B2NSb (R3m) was studied in PET-MAD-S 1.6 (machine-learned potential), where its conventional cell volume (hexagonal axes) equals 148.4 Å³ and its number of formula units Z equals 3.

FeRuO4 (I41md) was studied in DFT-r2SCAN, where its conventional cell volume (Z = 4) equals 247.9 Å³.

Within DFT-r2SCAN, ReO3-type tungstic oxide is found to have a conventional cell volume of 55.21 Å³ and a number of formula units Z of 1.

TiPd2In (P4/mmm) was studied in PET-OMAD-S (machine-learned potential), where its conventional cell volume (Z = 1) equals 65.41 Å³.

fluorite-type cobalt disilicide (Fm-3m) was studied in PBE0, where its conventional cell volume equals 148.3 Å³, its number of atoms in the cell equals 12 and its volume per atom equals 12.36 Å³.

Within r2SCAN+rVV10, Ba3Si2As4 (C2/c) is found to have a conventional cell volume (36 atoms) of 1088 Å³.

Within DFT-r2SCAN, CrPdAu2 (P4/mmm) is found to have a conventional cell volume (4 atoms) of 65.20 Å³.

Within DFT-r2SCAN, Ba2CaGa (Cmcm) is found to have a conventional cell volume of 739.7 Å³ and a number of atoms in the cell of 16.